Simulation summary

When monoclinic ZnIn5Ga (space group C2/c) is calculated with r2SCAN, the unit cell volume is 672.3 Å³ and the number of atoms in the cell is 28.
When Sc3S2 (space group R-3m) is calculated with PBEsol, the unit cell volume (hexagonal axes) is 283.1 Å³, the number of formula units Z is 3 and the volume per atom is 18.88 Å³.
We ran PBEsol on tetragonal Ba2SrFeO6 (space group I4/m) and found that its unit cell volume is 292.3 Å³ and its number of atoms in the cell is 20.
We ran PBEsol on rhombohedral MgCd2Zn3O6 (space group R3) and found that its unit cell volume (hexagonal axes) is 471.6 Å³ and its number of atoms in the cell is 36.
We ran MACE-MPA-0 (machine-learned potential) on tetragonal YRu2GeAs (space group I4mm) and found that its unit cell volume (Z = 2) is 178.9 Å³.
When monoclinic TaPtSi (space group P21/m) is calculated with HSE06, the unit cell volume (Z = 2) is 91.89 Å³.
When orthorhombic Co7Ni5 (space group Pmm2) is calculated with PBEsol, the unit cell volume (Z = 1) is 124.8 Å³ and the volume per atom is 10.40 Å³.
When orthorhombic Dy3Fe2Al6 (space group Pmmn) is calculated with PBE, the unit cell volume is 414.9 Å³ and the number of atoms in the cell is 22.
When tetragonal NaMgSb (space group P4/nmm) is calculated with r2SCAN+D4, the unit cell volume is 162.0 Å³ and the number of formula units Z is 2.
When ZrSe2I2 (space group C2/m) is calculated with r2SCAN+D3(BJ)-ATM, the unit cell volume (Z = 4) is 661.3 Å³ and the volume per atom is 33.06 Å³.
When trigonal LaYSn2Sb2O12 (space group P31m) is calculated with r2SCAN, the unit cell volume is 249.7 Å³ and the number of formula units Z is 1.
When monoclinic InNb3Te3 (space group P21/m) is calculated with r2SCAN+rVV10, the unit cell volume is 352.0 Å³, the number of atoms in the cell is 14 and the volume per atom is 25.14 Å³.
We ran r2SCAN on HfTa2Nb2W12Os2 (space group C2/m) and found that its unit cell volume (Z = 4) is 1240 Å³.
We ran PET-OMat-S (machine-learned potential) on tetragonal MnPt4Ni4 (space group I4/mmm) and found that its unit cell volume is 240.9 Å³, its number of atoms in the cell is 18 and its volume per atom is 13.39 Å³.
When trigonal La2Pd3NiAl2 (space group P3m1) is calculated with r2SCAN, the unit cell volume is 162.4 Å³ and the number of atoms in the cell is 8.
We ran PBEsol on monoclinic In2Ga2N2AsSb (space group C2) and found that its unit cell volume is 311.4 Å³ and its number of atoms in the cell is 16.
We ran HSE06 on Pb2ZrO4 (space group Ccce) and found that its unit cell volume (28 atoms) is 495.0 Å³ and its volume per atom is 17.68 Å³.
When tetragonal AgInGa5 (space group P4/mmm) is calculated with PET-OMat-S (machine-learned potential) (remark: doubtful: it relaxed to a cell whose proportions differ from the given one's by over 8%), the unit cell volume (7 atoms) is 147.7 Å³.
We ran LDA on tetragonal dihafnium silicide (space group I4/mcm) and found that its unit cell volume is 213.1 Å³ and its number of atoms in the cell is 12.
When triclinic As4SO7 (space group P-1) is calculated with SevenNet-0+D3(BJ) (machine-learned potential), the unit cell volume is 381.4 Å³ and the number of atoms in the cell is 24.
We ran PBEsol on tetragonal Zr4CSb4 (space group I4/mmm) and found that its unit cell volume (18 atoms) is 537.8 Å³.
We ran PBE+U on La4AgVO8 (space group Cmmm) and found that its unit cell volume is 425.6 Å³ and its number of formula units Z is 2.
We ran AM05 on wurtzite beryllium selenide (space group P63mc) and found that its unit cell volume is 67.83 Å³ and its number of formula units Z is 2.
We ran r2SCAN on tetragonal CaGd2Mg2Si3O12 (space group I41/acd) and found that its unit cell volume (160 atoms) is 1784 Å³ and its volume per atom is 11.15 Å³.